rhombohedral CrNb$_{6}$O$_{7}$ [R$\bar{3}$], double counting: following, bands: r2scan, kelvin: 600 by r²SCAN+DMFT at 600 K → share of the density of states projected onto magnetic ions at the poorer gap edge in dynamical mean-field theory (0 if there is no gap or a wide band sets it) 0.00 %
tetragonal AcFeSiH [P4/nmm], double counting: fixed, bands: pbesol, kelvin: 600 by PBEsol+DMFT at 600 K with a fixed double counting → share of the density of states projected onto magnetic ions at the poorer gap edge in dynamical mean-field theory (0 if there is no gap or a wide band sets it) 0.00 %
Ni2Pd9CdTe2 [P4/mmm], double counting: fixed, bands: pbesol, kelvin: 600 by PBEsol+DMFT at 600 K with a fixed double counting → share of the density of states projected onto magnetic ions at the poorer gap edge in dynamical mean-field theory (0 if there is no gap or a wide band sets it) 0.00 %
cubic FeNi$_{2}$Zn [Fm$\bar{3}$m], double counting: fixed, bands: r2scan, kelvin: 600 by r²SCAN+DMFT at 600 K with a fixed double counting → share of the density of states projected onto magnetic ions at the poorer gap edge in dynamical mean-field theory (0 if there is no gap or a wide band sets it) 0.00 %, site-averaged persistent magnetic moment μ_Fe in DMFT 2.44 μ_B
cubic TaMn [Pm$\bar{3}$m], double counting: fixed, bands: pbesol, kelvin: 600 by PBEsol+DMFT at 600 K with a fixed double counting → share of the density of states projected onto magnetic ions at the poorer gap edge in dynamical mean-field theory (0 if there is no gap or a wide band sets it) 0.00 %, site-averaged persistent magnetic moment μ_Mn in DMFT 0.06 μ_B
CoPdCu3Zn3 [R3m], double counting: fixed, bands: pbesol, kelvin: 600 by PBEsol+DMFT at 600 K with a fixed double counting → share of the density of states projected onto magnetic ions at the poorer gap edge in dynamical mean-field theory (0 if there is no gap or a wide band sets it) 0.00 %
orthorhombic Ru$_{2}$Ge [Pnma] by PBEsol+DMFT at 600 K with a fixed double counting → share of the density of states projected onto magnetic ions at the poorer gap edge in dynamical mean-field theory (0 if there is no gap or a wide band sets it) 0.00 %
orthorhombic Co$_{8}$NiGe [Cmmm], double counting: fixed, bands: r2scan, kelvin: 600 by r²SCAN+DMFT at 600 K with a fixed double counting → share of the density of states projected onto magnetic ions at the poorer gap edge in dynamical mean-field theory (0 if there is no gap or a wide band sets it) 0.00 %
tetragonal NiPd$_{6}$Sb [P4/nmm], double counting: fixed, bands: r2scan, kelvin: 600 by r²SCAN+DMFT at 600 K with a fixed double counting → share of the density of states projected onto magnetic ions at the poorer gap edge in dynamical mean-field theory (0 if there is no gap or a wide band sets it) 0.00 %
TaCo3 [P63/mmc], double counting: fixed, bands: r2scan, kelvin: 600 by r²SCAN+DMFT at 600 K with a fixed double counting → share of the density of states projected onto magnetic ions at the poorer gap edge in dynamical mean-field theory (0 if there is no gap or a wide band sets it) 0.00 %
tetragonal Co$_{3}$Ga$_{2}$ [P4/mmm] by r²SCAN+DMFT at 600 K with a fixed double counting → share of the density of states projected onto magnetic ions at the poorer gap edge in dynamical mean-field theory (0 if there is no gap or a wide band sets it) 0.00 %
tetragonal Fe$_{2}$MnAl [I4/mmm] by PBEsol+DMFT at 600 K with a fixed double counting → share of the density of states projected onto magnetic ions at the poorer gap edge in dynamical mean-field theory (0 if there is no gap or a wide band sets it) 0.00 %
Ti3SnN [Pm-3m], double counting: fixed, bands: r2scan, kelvin: 600 by r²SCAN+DMFT at 600 K with a fixed double counting → share of the density of states projected onto magnetic ions at the poorer gap edge in dynamical mean-field theory (0 if there is no gap or a wide band sets it) 0.00 %
monoclinic CrFe$_{3}$As$_{4}$ [Pm] by r²SCAN+DMFT at 600 K with a fixed double counting → share of the density of states projected onto magnetic ions at the poorer gap edge in dynamical mean-field theory (0 if there is no gap or a wide band sets it) 0.00 %
rhombohedral TiV$_{2}$C$_{2}$ [R$\bar{3}$m], double counting: fixed, bands: r2scan, kelvin: 600 by r²SCAN+DMFT at 600 K with a fixed double counting → share of the density of states projected onto magnetic ions at the poorer gap edge in dynamical mean-field theory (0 if there is no gap or a wide band sets it) 0.00 %
ZrMnSi [Pnma], double counting: fixed, bands: pbesol, kelvin: 600 by PBEsol+DMFT at 600 K with a fixed double counting → share of the density of states projected onto magnetic ions at the poorer gap edge in dynamical mean-field theory (0 if there is no gap or a wide band sets it) 0.00 %
ScHfMn3Co [Cm], double counting: fixed, bands: pbesol, kelvin: 600 by PBEsol+DMFT at 600 K with a fixed double counting → share of the density of states projected onto magnetic ions at the poorer gap edge in dynamical mean-field theory (0 if there is no gap or a wide band sets it) 0.00 %
tetragonal TiNiCu [I4mm] by r²SCAN+DMFT at 600 K with a fixed double counting → share of the density of states projected onto magnetic ions at the poorer gap edge in dynamical mean-field theory (0 if there is no gap or a wide band sets it) 0.00 %
tetragonal Mg$_{30}$NbVO$_{32}$ [P4/mmm] by r²SCAN+DMFT at 600 K → share of the density of states projected onto magnetic ions at the poorer gap edge in dynamical mean-field theory (0 if there is no gap or a wide band sets it) 76 %
CoNiSi [Pnma], double counting: fixed, bands: pbesol, kelvin: 600 by PBEsol+DMFT at 600 K with a fixed double counting → share of the density of states projected onto magnetic ions at the poorer gap edge in dynamical mean-field theory (0 if there is no gap or a wide band sets it) 0.00 %
NiCoSe4 [P2/m], double counting: fixed, bands: r2scan, kelvin: 600 by r²SCAN+DMFT at 600 K with a fixed double counting → share of the density of states projected onto magnetic ions at the poorer gap edge in dynamical mean-field theory (0 if there is no gap or a wide band sets it) 0.00 %
cubic GaNb$_{4}$S$_{8}$ [F$\bar{4}$3m] by PBEsol+DMFT at 600 K with a fixed double counting → share of the density of states projected onto magnetic ions at the poorer gap edge in dynamical mean-field theory (0 if there is no gap or a wide band sets it) 0.00 %
YV6S8 [R-3], double counting: fixed, bands: r2scan, kelvin: 600 by r²SCAN+DMFT at 600 K with a fixed double counting → share of the density of states projected onto magnetic ions at the poorer gap edge in dynamical mean-field theory (0 if there is no gap or a wide band sets it) 0.00 %
Ba2RuNbO6 [I41/amd], double counting: following, bands: r2scan, kelvin: 600 by r²SCAN+DMFT at 600 K → share of the density of states projected onto magnetic ions at the poorer gap edge in dynamical mean-field theory (0 if there is no gap or a wide band sets it) 0.00 %